DFT results

Crystal  Space group  Functional  Result
RuCu2Al3  P4/mmm  DFT (PBEsol)  unit cell volume (6 atoms) 78.15 Å³
CaPt2Sn3  Pn-3m  DFT (PBEsol)  unit cell volume 271.8 Å³; number of formula units Z 2